{"formula": "NaNdBr4", "sg": "P2/c", "case": "(010) surface", "xc": "r2SCAN+rVV10", "remark": "4f levels left out", "valence band maximum below the vacuum level [eV]": 7.19}
{"formula": "YSc₂Sb₃", "sg": "I4/mmm", "case": "(100)-oriented surface, 4.2 Å thin film", "xc": "r2SCAN+SOC", "valence band maximum below the vacuum level [eV]": 4.63}
{"formula": "CaPdPt₂O₆", "sg": "Cmmm", "case": "(001)-oriented surface, top layer a half-occupied layer of Pt₂O₂, then CaPdO₄, from the bulk band edges", "xc": "HSE06 hybrid DFT", "valence band maximum below the vacuum level [eV]": 6.31}
{"formula": "Ag2Al2TeSe3", "sg": "C2", "case": "(110) surface, ending in Ag over Se, from the bulk band edges", "xc": "HSE06 hybrid DFT", "valence band maximum below the vacuum level [eV]": 5.91}
{"formula": "MoTe2", "case": "sheet", "xc": "DFT-LDA", "valence band maximum below the vacuum level [eV]": 5.21}